First-principles data

formula & symmetry & theory & remark & net moment [μB/formula unit] \\
\hline
CdMnSSe & No. 8 & DFT-LDA & - & 0.00 \\
Mn$_2$O$_8$Rb$_3$ & No. 166 & r²SCAN+U & - & 1.00 \\
EuHg & No. 221 & GGA-PBEsol & other calculations of this phase find no net moment & 7.00 \\
Ag$_7$Cd$_4$Ge$_4$NaS$_{16}$ & No. 1 & r²SCAN & - & 0.00 \\
MnSb$_2$V & No. 164 & GGA-PBEsol & - & 4.48 \\
Cu$_4$KSe$_3$ & No. 123 & r²SCAN & - & 0.00 \\
Nd2Ni2Al & Immm & r²SCAN & 4f moments left out & 0.00 \\
MnAu5 & Cmmm & DFT-LDA & other calculations of this phase find no net moment & 4.27 \\
K3Fe2O4 & Fdd2 & r²SCAN+U & - & 1.00 \\
S$_5$TeVW$_2$ & No. 156 & rVV10 & another spin order may be lower & 0.81 \\
AcGaO & No. 166 & r²SCAN+rVV10 & - & 0.00 \\
Au$_2$CsKS$_4$ & No. 128 & r²SCAN & - & 0.00 \\
AgPtPS2 & Cmc21 & r²SCAN+rVV10 & - & 0.00 \\
Ba2CoB6O12 & R-3 & r²SCAN+U & - & 3.00 \\
NiPdS$_2$ & No. 6 & GGA-PBE & - & 0.00 \\
Ge$_3$InLaRh$_6$ & No. 187 & r²SCAN & - & 0.00 \\